r2SCAN+rVV10 run on AuAlBr3Cl (P1) finished: formation energy = -0.9 eV per atom